{"formula": "tetragonal Rb₂CaCl₂I₂", "sg": "No. 139", "case": "ε_biax = +2% in the (001) plane", "xc": "r²SCAN", "strain normal to the (001) plane [%]": -0.833}